Crystal, Space group, Theory, Conventional cell volume (16 atoms) [Å³]
TaNbWMo, F4̄3m, PBEsol, 262.5